DFT results

Compound, Space group, Case, Method, Calculated band gap [eV]
In3Ga2AlP6, P-4m2, keeping the In3Ga2AlAs6 lattice, HISS, 1.7